Calculated properties

With hybrid DFT (HSE06), we obtain for triclinic ordered Zr0.75Ti0.25O2 in P-1, no. 2 an energy of formation of -3.47 eV/atom.